Computed values

ZnHfO3 in R-3c; an optimally tuned hybrid with spin-orbit coupling; theoretical bandgap energy 5.93 eV
Ba2SrCa in Cmmm; HSE06; theoretical bandgap energy 0.00 eV
Sr5As4 in Cmce; HSE06; theoretical bandgap energy 1.04 eV
SrAcGaS4 in P21/m; r2SCAN+rVV10; theoretical bandgap energy 2.18 eV
Se₂TeY₂ in Immm; HSE06+D3; theoretical bandgap energy 1.94 eV
CGa₃N₃Si in Pm; HSE06; theoretical bandgap energy 3.85 eV
AlAs₅Ga₂In₂ in Imm2; r2SCAN+D3(BJ); theoretical bandgap energy 0.86 eV
AlCs₄Ga₅ in C2; r2SCAN; theoretical bandgap energy 0.38 eV
KBa2O6I in R-3, +0.8% uniaxial strain along [11-20]; HSE06 (remark: doubtful: the cells may differ in a second way, such as a distortion that only some of them made, so their differences needn't come from the stated change); theoretical bandgap energy 4.77 eV
PtS₄Sn in P-3m1; SCAN0; theoretical bandgap energy 2.48 eV